Formula & Space group & Theory & Remark & Result \\
\hline
NaCuHfSe3 & #63 & r2SCAN+rVV10 & - & conventional cell volume (Z = 4) 511.7 Å³; volume per atom 21.32 Å³ \\
Li2MnSe2 & #72 & r2SCAN+rVV10 & - & conventional cell volume (20 atoms) 428.0 Å³ \\
CoAlF5 & #71 & GGA-PBEsol & - & conventional cell volume (Z = 2) 160.6 Å³ \\
Nb2AlGa & #13 & r²SCAN & - & conventional cell volume 266.9 Å³; number of formula units Z 4 \\
HgIn2Te4 & #111 & GGA-PBEsol & - & conventional cell volume (7 atoms) 242.1 Å³ \\
NaHfS2 & #166 & r²SCAN & - & conventional cell volume (hexagonal axes, Z = 3) 232.0 Å³; volume per atom 19.34 Å³ \\
PtCu4Ga & P-3m1 & r²SCAN & - & conventional cell volume 75.90 Å³; number of atoms in the cell 6 \\
MnV2O4 & Fd-3m & PBE+D3 & D3 may have made this false & conventional cell volume (Z = 8) 591.9 Å³; volume per atom 10.57 Å³ \\
Ag2ZnSb & P21/c & r2SCAN+rVV10 & - & conventional cell volume 1655 Å³; number of formula units Z 20 \\
LiNiHfO4 & #63 & PBE+U & - & conventional cell volume 315.8 Å³; number of atoms in the cell 28 \\
Y4CoAg3 & #123 & r²SCAN & - & conventional cell volume 182.2 Å³; number of formula units Z 1 \\
SnZnS2 & #6 & LDA & - & conventional cell volume 89.58 Å³; number of atoms in the cell 4; volume per atom 22.39 Å³ \\